First-principles data

According to r2SCAN, Co4Be2GeSi (P4/mmm) has a unit cell volume (8 atoms) of 78.08 Å³. According to HSE06, orthorhombic GaInPbO₄ (Imma) has a unit cell volume of 383.9 Å³ and a number of atoms in the cell of 28. At the r2SCAN level, La3Mg3In8 (Immm) shows a unit cell volume (28 atoms) of 736.1 Å³. According to mBEEF, cubic CuZn₃Se₄ (P-43m) has a unit cell volume (8 atoms) of 180.6 Å³.